First-principles data

HfSn₃O₈ in No. 12 by SevenNet-l3i5 (machine-learned potential) => volume of the conventional unit cell 303.9 Å³, number of formula units Z 2
GePb₁₀C in No. 156 by r2SCAN+SOC => unit-cell volume (Z = 1) 435.4 Å³